DFT results

| Compound | Space group | Functional | Result |
|---|---|---|---|
| Cu3KS2 | R-3m, #166 | GGA-PBE | volume of the unit cell (hexagonal axes, 18 atoms) 466.9 Å³ |
| Zn3S2Te | I-4m2, #119 | WC | volume of the unit cell (Z = 2) 269.0 Å³ |